Calculated properties

formula & symmetry & case & method & coefficient of the T-linear term in the electronic heat capacity [mJ/(mol K²)] \\
\hline
Ti$_6$Mn$_4$FeRu & I4/mmm, tetragonal & - & PBEsol+DMFT & 31.60 \\
MoRu$_4$Al$_3$ & P4/mmm, tetragonal & - & PBEsol+DMFT & 7.168 \\
Zr$_4$NiSi & I422, tetragonal & - & PBEsol+DMFT & 16.464 \\
MoAl$_4$(100) surface & I4/m, tetragonal & 6.5 Å thick & PBEsol+DMFT & 8.285 \\
ScHf$_2$Fe$_9$ & R$\bar{3}$m, rhombohedral & -1.5% [0001] uniaxial strain & PBEsol+DMFT & 162.2 \\
Hf$_4$RhZn & P4/mmm, tetragonal & - & PBEsol+DMFT & 8.712 \\
CoIr2Ge4 & C2/m & - & PBEsol+DMFT & 12.635 \\
B2 NbRu & - & - & PBEsol+DMFT & 9.970 \\